[DFT-HSE06] AlTiC2 (P4/mmm): conventional cell volume = 39.49 Å³, number of formula units Z = 1
[GFN1-xTB (tight binding)] cubic aluminum phosphide: volume of the unit cell = 172.0 Å³, number of atoms in the cell = 8, volume per atom = 21.50 Å³
[DFT-r2SCAN] ordered KNaSe0.5Te0.5 (P4mm): conventional cell volume = 190.5 Å³, number of atoms in the cell = 6, volume per atom = 31.75 Å³
[DFT-r2SCAN] CuPdAgTa (P4/nmm): unit cell volume (8 atoms) = 121.9 Å³